Compound; Symmetry; Theory; Result
Cs3RbAu2H6; P-3m1; r2SCAN+rVV10; "hole effective mass in the ab plane 0.74 m₀; m*_h,∥c 1.2 m₀"
Fr2AgAs; Cmcm; r2SCAN+rVV10; "m_h* along a 0.64 m₀; m*_h,∥c 1.9 m₀; b-axis hole effective mass 2.3 m₀"
orthorhombic O₄PoSe; Ima2; DFT-r2SCAN; "m_h* along a 1.0 m₀; m*_h,∥c 2.0 m₀; b-axis hole effective mass 9.4 m₀"
KTl2NdI6; R3; r2SCAN+rVV10; "hole effective mass in the ab plane 1.2 m₀; m*_h,∥c 2.5 m₀"
C17H17ClO4; P-1; r2SCAN+rVV10; hole effective mass at 4° from the b axis 6.1 m₀
tetragonal In₂PSb; I-42d; r2SCAN+rVV10; "hole effective mass in the ab plane 0.42 m₀; m*_h,∥c 0.30 m₀"
orthorhombic lanthanum triiodide; Cmcm; r2SCAN+rVV10; "m*_h,∥c 0.31 m₀; b-axis hole effective mass 1.7 m₀; m_h* along a 1.9 m₀"
orthorhombic Br₄KRb₃; Cmmm; r2SCAN+rVV10; "m*_h,∥c 3.0 m₀; m_h* along a 3.0 m₀; b-axis hole effective mass 3.2 m₀"
GeO2; C2/c; DFT-r2SCAN; "m_h* at 2° from [10−1] 4.3 m₀; m_h* at 2° from [101] 5.4 m₀; b-axis hole effective mass 16 m₀"
monoclinic LiO₃SrTl; P2₁/m; DFT-r2SCAN; "effective mass of holes in the [101] direction 1.7 m₀; b-axis hole effective mass 3.5 m₀; effective mass of holes in the [10−1] direction 6.4 m₀"
tetragonal AlCaGaSe₄; P4/nbm; r2SCAN+rVV10; "hole effective mass in the ab plane 0.58 m₀; m*_h,∥c 1.4 m₀"
monoclinic C₅H₆BrNO₄S; P2₁/c; r2SCAN+rVV10; "hole effective mass along a* 7.3 m₀; b-axis hole effective mass 14 m₀; m*_h,∥c 19 m₀"
rhombohedral Sb₂SnTe₄; R-3m; r2SCAN+rVV10; "hole effective mass in the ab plane 0.093 m₀; m*_h,∥c 0.30 m₀"
monoclinic FNpSe₂Tl; P2₁/m; r2SCAN+rVV10; "b-axis hole effective mass 1.5 m₀; m* of holes at 5° from the a-axis 9.8 m₀; hole effective mass at 5° from the normal to the ab plane 36 m₀"
tetragonal BaGeLiNaS₄; I-4; DFT-r2SCAN; "hole effective mass in the ab plane 1.4 m₀; m*_h,∥c 2.0 m₀"
monoclinic K₄Pb₉; P2₁/m; DFT-r2SCAN; "b-axis hole effective mass 0.25 m₀; hole effective mass at 15° from the normal to the ab plane 0.45 m₀; m* of holes at 15° from the a-axis 4.0 m₀"
hexagonal Cl₃TlV; P6₃/mmc; r2SCAN+U+rVV10; "hole effective mass in the ab plane 9.1 m₀; m*_h,∥c 8.1 m₀"
monoclinic HgNa₂Se₄Zr; P2/m; r2SCAN+rVV10; "b-axis hole effective mass 0.23 m₀; m_h* along a 0.72 m₀; hole effective mass m_h* normal to the (001) plane 22 m₀"
hexagonal PdSrTe; P6₃/mmc; r2SCAN+rVV10; "hole effective mass in the ab plane 0.12 m₀; m*_h,∥c 0.96 m₀"
rhombohedral AsCl₆KTl₂; R-3; r2SCAN+rVV10; "hole effective mass in the ab plane 4.8 m₀; m*_h,∥c 2.2 m₀"
monoclinic BaF₅Tm; C2/c; DFT-r2SCAN; "m* of holes at 2° from the normal to (100) 3.4 m₀; m_h at 2° to [001] 7.7 m₀; b-axis hole effective mass 22 m₀"
monoclinic nickel(II) perrhenate; C2/m; r2SCAN+U+rVV10; "m* of holes at 17° from the a-axis 2.9 m₀; b-axis hole effective mass 3.1 m₀; hole effective mass at 17° from the normal to the ab plane 3.5 m₀"
monoclinic FeO₈PbSe₂; C2/m; r2SCAN+U; m*_h,∥c 7.1 m₀
monoclinic C₆H₆AgNO₂; P2₁/c; r2SCAN+rVV10; "b-axis hole effective mass 2.4 m₀; m_h* at 30° from [10−1] 5.3 m₀; m_h* at 28° from [101] 9.9 m₀"